r2SCAN run on Pd3PtB in Imma finished: unscreened plasma energy of free electrons = 5.11 eV, least unscreened plasma energy over polarisations = 4.97 eV, lowest plasmon = 23.26 eV, plasmonic quality −ε1/ε2 at 633 nm = 0.50, sunlight absorbed by an opaque piece = 35 %, daylight through a 10 nm film = 28 %
r2SCAN run on Mg14AlBi in Amm2 finished: unscreened plasma energy of free electrons = 5.10 eV, least unscreened plasma energy over polarisations = 4.99 eV, lowest plasmon = 11.49 eV, plasmonic quality −ε1/ε2 at 633 nm = 2.1, sunlight absorbed by an opaque piece = 13 %, daylight through a 10 nm film = 20 %
r2SCAN run on PdCu2Au9 in P4/mmm finished: unscreened plasma energy of free electrons = 7.54 eV, least unscreened plasma energy over polarisations = 7.46 eV, plasmonic quality −ε1/ε2 at 633 nm = 0.98, sunlight absorbed by an opaque piece = 26 %, daylight through a 10 nm film = 41 %, width of hyperbolic range = 0.00 eV
r2SCAN run on Pd4Au5Bi in C2/m finished: unscreened plasma energy of free electrons = 4.33 eV, least unscreened plasma energy over polarisations = 4.04 eV, plasmonic quality −ε1/ε2 at 633 nm = 0.52, sunlight absorbed by an opaque piece = 34 %, daylight through a 10 nm film = 26 %, width of hyperbolic range = 0.00 eV
r2SCAN run on Pd5CdP in P4/mmm finished: unscreened plasma energy of free electrons = 4.58 eV, least unscreened plasma energy over polarisations = 4.46 eV, plasmonic quality −ε1/ε2 at 633 nm = 0.22, sunlight absorbed by an opaque piece = 39 %, daylight through a 10 nm film = 22 %, width of hyperbolic range = 0.00 eV
r2SCAN run on V2Ru3Rh3 in Pmmm finished: unscreened plasma energy of free electrons = 6.03 eV, least unscreened plasma energy over polarisations = 5.34 eV, lowest plasmon = 9.73 eV, plasmonic quality −ε1/ε2 at 633 nm = 0.11, sunlight absorbed by an opaque piece = 27 %, daylight through a 10 nm film = 6 %
r2SCAN run on YW2Si2C in P4/mmm finished: unscreened plasma energy of free electrons = 4.30 eV, least unscreened plasma energy over polarisations = 3.95 eV, lowest plasmon = 19.70 eV, sunlight absorbed by an opaque piece = 45 %, daylight through a 10 nm film = 19 %, width of hyperbolic range = 0.00 eV
r2SCAN run on ScRu2Al2 in P4/mbm finished: unscreened plasma energy of free electrons = 3.61 eV, least unscreened plasma energy over polarisations = 3.05 eV, lowest plasmon = 18.63 eV, plasmonic quality −ε1/ε2 at 633 nm = 0.11, sunlight absorbed by an opaque piece = 44 %, daylight through a 10 nm film = 26 %
r2SCAN run on Mg2NiCuGe2 in Ibam finished: unscreened plasma energy of free electrons = 5.34 eV, least unscreened plasma energy over polarisations = 4.69 eV, lowest plasmon = 15.80 eV, plasmonic quality −ε1/ε2 at 633 nm = 0.27, sunlight absorbed by an opaque piece = 39 %, daylight through a 10 nm film = 47 %
r2SCAN run on ScPd2Al in P63/mmc finished: unscreened plasma energy of free electrons = 5.04 eV, least unscreened plasma energy over polarisations = 4.15 eV, lowest plasmon = 12.50 eV, plasmonic quality −ε1/ε2 at 633 nm = 0.25, sunlight absorbed by an opaque piece = 40 %, daylight through a 10 nm film = 45 %
r2SCAN run on V3Fe2Pt3 in Immm finished: unscreened plasma energy of free electrons = 4.12 eV, least unscreened plasma energy over polarisations = 2.90 eV, lowest plasmon = 11.63 eV, sunlight absorbed by an opaque piece = 40 %, daylight through a 10 nm film = 15 %, width of hyperbolic range = 0.00 eV
r2SCAN run on CaZn5Al7 in Imm2 finished: unscreened plasma energy of free electrons = 6.20 eV, least unscreened plasma energy over polarisations = 6.00 eV, lowest plasmon = 14.13 eV, plasmonic quality −ε1/ε2 at 633 nm = 1.2, sunlight absorbed by an opaque piece = 17 %, daylight through a 10 nm film = 12 %
r2SCAN run on Mg2PdAu in Fm-3m finished: unscreened plasma energy of free electrons = 8.20 eV, lowest plasmon = 14.04 eV, plasmonic quality −ε1/ε2 at 633 nm = 1.8, sunlight absorbed by an opaque piece = 19 %, daylight through a 10 nm film = 37 %, mean interband ε2 from 800 to 2500 nm = 18
r2SCAN run on Sr2CuN in Cmcm finished: unscreened plasma energy of free electrons = 1.52 eV, least unscreened plasma energy over polarisations = 0.30 eV, lowest plasmon = 0.48 eV, width of clear window above plasmon = 0.20 eV, sunlight absorbed by an opaque piece = 57 %, daylight through a 10 nm film = 42 %
r2SCAN run on Mg5Rh6Sn in Cmmm finished: unscreened plasma energy of free electrons = 5.65 eV, least unscreened plasma energy over polarisations = 5.51 eV, lowest plasmon = 16.09 eV, plasmonic quality −ε1/ε2 at 633 nm = 0.33, sunlight absorbed by an opaque piece = 37 %, daylight through a 10 nm film = 31 %
r2SCAN run on Au7Sn3 in C2/m finished: unscreened plasma energy of free electrons = 5.82 eV, least unscreened plasma energy over polarisations = 5.41 eV, lowest plasmon = 10.04 eV, plasmonic quality −ε1/ε2 at 633 nm = 0.91, sunlight absorbed by an opaque piece = 24 %, daylight through a 10 nm film = 20 %